{"formula": "Ta3ZnC2", "sg": "P63/mmc", "xc": "r2SCAN", "reflectance (450 nm) [%]": 50, "reflectance (550 nm) [%]": 58, "reflectance (633 nm) [%]": 58, "reflectance (650 nm) [%]": 57}
{"formula": "Ag2In2GeS6", "sg": "Cc", "xc": "HSE06", "calculated least direct gap [eV]": 2.07, "expt.": "band gap 1.96 eV (monoclinic)"}
{"formula": "Fe2CoPt6", "sg": "Fmmm", "xc": "r2SCAN", "magnetisation [T]": 0.98, "spin polarisation at Fermi level [%]": -27}
{"formula": "Sc3PbC", "sg": "Pm-3m", "xc": "r2SCAN", "mean Bader basin volume (Sc) [Å³]": 11.8, "mean Bader basin volume (Pb) [Å³]": 40.5, "mean Bader basin volume (C) [Å³]": 18.1}
{"formula": "RbLaIn2Cl6", "sg": "R3", "xc": "SevenNet-l3i5 (machine-learned potential)", "remark": "without LO-TO splitting", "highest zone-center phonon [cm-1]": 242}
{"formula": "RbSe3S", "sg": "P-1", "xc": "r²SCAN+rVV10", "energy above hull [meV/atom]": 77, "cohesive energy [eV/atom]": 2.83, "density [g/cm³]": 3.73}
{"formula": "La2O3", "sg": "P-3m1", "case": "Sc migration by the vacancy mechanism, hexagonal, on La's site, paired with a vacancy of La, charge -3", "xc": "HSE06", "migration barrier (within the (0 0 1) plane) [eV]": 1.65, "top of the highest hop in which the guest moves [eV]": 1.58}
{"formula": "wurtz-kesterite Ag2ZnSiS4", "case": "Si vacancy (V_Si)", "xc": "HSE06", "remark": "further charges may be stable", "transition level above valence band (+2/+1) [eV]": 0.87, "transition level below conduction band (+2/+1) [eV]": 2.08, "transition level above valence band (+1/0) [eV]": 0.92, "transition level below conduction band (+1/0) [eV]": 2.03, "transition level above valence band (0/-2) [eV]": 1.69, "transition level below conduction band (0/-2) [eV]": 1.26}
{"formula": "SrCuSeF", "sg": "P4/nmm", "case": "(001) biaxial strain, ε = +1.5%", "xc": "r2SCAN", "onset of strong absorption (10 per μm) [eV]": 2.911, "reflectance at 589 nm [%]": 20.43, "refractive index at 589 nm": 2.645, "extinction coefficient at 589 nm": 0.103, "refractive index at 193 nm": 2.853, "extinction coefficient at 193 nm": 1.434}
{"formula": "Sn2H3CPO3Cl2", "sg": "P-1", "xc": "r²SCAN+rVV10", "elastic constant (C45) [GPa]": 0.3, "elastic constant (C46) [GPa]": 0.8, "elastic constant (C56) [GPa]": 0.2}
{"formula": "Bi2Ge3Te6", "sg": "R3m", "xc": "HSE06+SOC", "undoped Seebeck coefficient (a, 300 K) [μV/K]": 5}
{"formula": "MgAg3Al2", "sg": "P6_3/mmc", "xc": "r2SCAN", "elastic constant (C11) [GPa]": 152, "elastic constant (C12) [GPa]": 76.4, "elastic constant (C13) [GPa]": 63.6, "elastic constant (C33) [GPa]": 80.8, "elastic constant (C44) [GPa]": 9.9}
{"formula": "MoMnFeAl", "sg": "P4mm", "xc": "r2SCAN", "formation energy [eV/atom]": -0.04}
{"formula": "TiAg2", "sg": "P4/nmm", "xc": "r2SCAN", "states at the Fermi level [per eV per atom]": 0.53}
{"formula": "Zr–W metallic glass (73 at.% Zr and 27 at.% W)", "xc": "r2SCAN", "remark": "a learned potential made the glass; not converged", "thermopower at 300 K [μV/K]": 1.1}
{"formula": "GaAl2Sb3", "sg": "Cc", "case": "temp. 300 K", "xc": "r²SCAN+rVV10", "lattice thermal conductivity within one 100 nm grain (a) [W/(m K)]": 8.7, "lattice thermal conductivity within one 100 nm grain (b) [W/(m K)]": 7.9, "lattice thermal conductivity within one 100 nm grain (c) [W/(m K)]": 8.6}
{"formula": "FePd2Pt2", "sg": "I4/mmm", "xc": "r2SCAN", "resistivity times mean free path along worst axis [×10⁻¹⁶ Ω m²]": 61.4}
{"formula": "GdCrON", "sg": "Pca2_1", "xc": "r2SCAN", "magnetic moment [μB/atom]": 0.00}
{"formula": "Sr3Zn2Ge4", "sg": "C2/m", "xc": "r2SCAN", "shear modulus [GPa]": 40.0, "Young's modulus [GPa]": 95.6, "Poisson ratio": 0.20, "density [g/cm³]": 5.14, "hydrostatic bulk modulus [GPa]": 50.8, "universal anisotropy index": 0.25}
{"formula": "Mg4Ge3Se5Te2", "sg": "R3m", "case": "(0001) biaxial strain, ε = -1%", "xc": "MACE-MPA-0 (machine-learned potential)", "volume [Å³/atom]": 23.1}
{"formula": "In5S7", "sg": "C2/m", "xc": "r2SCAN", "electrons per atom (filled shells, In 5s)": 1.0, "band centre from the Fermi level (filled shells, In 5s) [eV]": -6.82, "electrons per atom (filled shells, In 5p)": 1.5, "electrons per atom (filled shells, S 3p)": 4.6, "band centre from the Fermi level (filled shells, S 3p) [eV]": -3.89}
{"formula": "Sr5CaAl2O8F2", "sg": "Fmm2", "xc": "HSE06", "electronic permittivity": 3.10, "refractive index": 1.76, "birefringence": 0.006, "reflectance below the gap": 0.076, "electronic polarisability [Å³ per formula unit]": 24.4}
{"formula": "ordered GaAl2O5", "sg": "Pnnm", "case": "substitutional N impurity at the O site (N_O)", "xc": "the study of a defect (r²SCAN, against HSE06's band edges)", "defect's formation energy in mid-gap, under the growth that favours it [eV]": 3.18}
{"formula": "Zr2TiS4", "sg": "C2/m", "xc": "r2SCAN", "states at the Fermi level [per eV per atom]": 0.38}